{"compound": "CaY₂O₄", "space_group": "Pnma", "method": "DFT-r2SCAN", "compression modulus [GPa]": 104}
{"compound": "Be₃ZnSeTe₃", "space_group": "Pm", "system": "(100) in-plane biaxial strain of +1%", "method": "PET-OMAD-S (machine-learned potential)", "strain energy per atom [meV atom⁻¹]": 1.709, "avg. in-plane stress (+ = tension) [GPa]": 1.243}